First-principles data

r²SCAN predicts that CdAg2GeS4(110) surface [Pmn21, No. 31] (Cd termination above S, from the bulk band edges) has a surface electron affinity of 4.50 eV.
r²SCAN predicts that ordered In0.5Al0.5N(010) surface [Pna21, No. 33] (N termination above InAl, from the bulk band edges) has a surface electron affinity of 3.89 eV.
r2SCAN+rVV10 gives the (100) surface of Ba4Si2Te5Se3 [P1] (ending in Se (out of TeSe) over Ba2SiTe2 and 2 Se, from the bulk band edges) a surface electron affinity of 3.54 eV.
HSE predicts that the (100) surface of InGa2AlO6 [C2/c] (ending in Ga over O, from the bulk band edges) has a surface electron affinity of 4.74 eV.
GGA-PBEsol gives Sn2CaTe3(100) surface [Immm, No. 71] (11.2 Å thick) a surface electron affinity of 3.81 eV.
r2SCAN+U predicts that VTiBa2O6(110) surface [I4/mmm, No. 139] (TiVO4 termination above Ba2O2, from the bulk band edges) has a surface electron affinity of 5.09 eV.
r²SCAN predicts that alpha-Hf2O9P2(10-1) surface [C2/m, No. 12] (HfO3 termination above O, from the bulk band edges) has a surface electron affinity of 1.89 eV.
HSE predicts that W2BaO6(021) surface [C2/m, No. 12] (2 O termination above W, from the bulk band edges) has a surface electron affinity of 2.85 eV.
r2SCAN+U gives MoSrSiO5(100) surface [C2/c, No. 15] (O termination above O and SrMoSiO, from the bulk band edges) a surface electron affinity of 3.87 eV.
HSE predicts that BiOsSe(010) surface [P21/c, No. 14] (12.8 Å thick) has a surface electron affinity of 4.35 eV.
GGA-PBEsol predicts that a (110) film of Fr2Se (about 15 Å thick, with K for the outermost Fr) has an electron affinity of 2.42 eV.
LDA gives a 2D sheet of ordered PbSe0.5Te0.5 (in the unit cell of Sn2SeTe) (remark: doubtful) an electron affinity of 3.73 eV.
r2SCAN+rVV10 predicts that the (001) surface of C2H4LiO5P [P21/c] (ending in H over LiO, from the bulk band edges) has a surface electron affinity of 1.54 eV.
r²SCAN predicts that the (40-1) surface of Cu2ZrTe2Se [C2/m] (ending in Te over Cu and Te, from the bulk band edges) has a surface electron affinity of 4.29 eV.
r2SCAN+rVV10 gives ordered Cd0.25Zn0.75Se(001) surface [P-4m2, No. 115] (a half layer of Zn termination above Se, Zn, Se and Cd, from the bulk band edges) a surface electron affinity of 4.18 eV.
r2SCAN+U gives WTiO4(001) surface [P2/m, No. 10] (O termination above Ti, O, O and W, from the bulk band edges) a surface electron affinity of 5.23 eV.